First-principles data

BaAgAs (P6₃/mmc, hexagonal) was studied in r2SCAN+rVV10 with HSE06 band edges, where its p type limit above valence band equals -1.53 eV and its n type limit below conduction band equals 0.33 eV. Within PBE0, Ni₃Sn₄ (C2/m, monoclinic) is found to have an elastic constant C33 of 187 GPa, an elastic constant C44 of 79.7 GPa and an elastic constant C66 of 48.8 GPa. the (001) HfMnSi surface (Pnma, orthorhombic) (outermost layer Hf, subsurface Si) was studied in r²SCAN, where its outer atoms move out from slab middle (Hf) equals -0.15 Å. Within r2SCAN+rVV10, CdICl₂ (P-1, triclinic) is found to have a theoretical band gap of 0.79 eV. the (001) Zn₁₁Sn₃Ge₄Sb₂Te₁₀ surface (I-4m2, tetragonal) was studied in r2SCAN+rVV10, where its surface energy equals 0.56 J/m². Within r²SCAN, Ba₃Pd₄Cu₄ (I-43m, cubic) is found to have a formation energy of -0.30 eV per atom. melt-quenched amorphous Ge₂₄Te₃₆Se₄₀ (at.%) was studied in r²SCAN (remark: a learned potential made the glass), where its static dielectric constant equals 13.106. Ca₂Ni₃ (P-3m1, trigonal) was studied in SevenNet-l3i5 (machine-learned potential), where its shear modulus (Hill average) equals 20.71 GPa, its Young's modulus (Hill average) equals 54.42 GPa, its elastic constant C11 equals 145.9 GPa, its elastic constant C12 equals 77.43 GPa, its elastic constant C13 equals 9.92 GPa and its elastic constant C33 equals 48.87 GPa. Within r²SCAN, Ti₃O₃N₂ (Cmc2₁, orthorhombic) is found to have an energy above hull of 60 meV/atom, a cohesive energy of 6.58 eV/atom and a density of 3.97 g/cm³. Within HSE06 with spin–orbit coupling, ordered InAs₀.₈₇₅P₀.₁₂₅ (F-43m, cubic) is found to have a undoped Seebeck coefficient with scattering by density of states (300 K) of -742 μV/K, a undoped Seebeck coefficient with scattering by density of states (600 K) of -348 μV/K and a undoped Seebeck coefficient with scattering by density of states (900 K) of -219 μV/K. the (10-2) ordered NiSn₀.₂₅Ge₀.₇₅ surface (P2₁/m, monoclinic) (spin-unpolarized) was studied in r²SCAN, where its work function equals 4.83 eV. KNpF6 (P-31c) was studied in r2SCAN shifted to the HSE06 gap, where its refractive index at long wavelengths equals 1.45, its electronic permittivity equals 2.11, its refractive index at 589 nm equals 1.47, its birefringence at long wavelengths equals 0.016, its birefringence at 589 nm equals 0.016 and its Abbe number equals 55.